Calculated properties

| compound | space group | method | result |
|---|---|---|---|
| orthorhombic ZnGeN2 | Pna2_1 | MACE-MPA-0 (machine-learned potential) | unit cell volume 189.5 Å³; number of formula units Z 4 |
| Ba2ZrPbO6 | P4/mmm | SevenNet-l3i5 (machine-learned potential) | conventional cell volume (Z = 1) 159.2 Å³ |
| WMo3S6Se2 | Pm | r2SCAN+D3(BJ) | unit cell volume 222.8 Å³; number of atoms in the cell 12 |
| Y6SbAs3Se2 | C2 | vdW-DF2 | unit-cell volume 653.5 Å³; number of atoms in the cell 24 |
| AgNbS3 | R3c | r2SCAN meta-GGA | unit cell volume (hexagonal axes) 619.7 Å³; number of formula units Z 6; volume per atom 20.66 Å³ |
| K2MnBr6 | Fm-3m | GGA-PBE | volume of the conventional unit cell 1151 Å³; number of atoms in the cell 36 |
| AgBiSe2 | R3m | HSE06 hybrid DFT | unit cell volume (hexagonal axes) 374.1 Å³; number of atoms in the cell 12 |
| Na3Ba3Sb2Bi | P-62m | r2SCAN meta-GGA | unit cell volume (9 atoms) 324.1 Å³ |
| (HF)4(ClF) | Cm | r2SCAN+D4 | conventional cell volume 231.4 Å³; number of formula units Z 2; volume per atom 11.57 Å³ |
| Sc3S4 | Cmmm | r2SCAN-L | unit-cell volume (14 atoms) 276.7 Å³; volume per atom 19.77 Å³ |
| Nb6C | P-31m | r2SCAN meta-GGA | unit cell volume 117.9 Å³; number of formula units Z 1 |
| TiTaNi3Al3 | R3m | PET-OMat-S (machine-learned potential) | unit-cell volume (hexagonal axes, 24 atoms) 330.1 Å³; volume per atom 13.75 Å³ |
| CaCl2-type CaBr2 | Pnnm | revPBE | cell volume V (Z = 2) 217.6 Å³ |
| PbHf3O7 | P21/m | r2SCAN meta-GGA | unit cell volume 316.0 Å³; number of atoms in the cell 22; volume per atom 14.36 Å³ |
| In4GaP4Sb | Imm2 | GFN1-xTB (tight binding) | unit cell volume (20 atoms) 535.7 Å³; volume per atom 26.79 Å³ |
| Co2Ag3Al2 | C2/m | MACE-MPA-0 (machine-learned potential) | conventional cell volume 205.7 Å³; number of formula units Z 2 |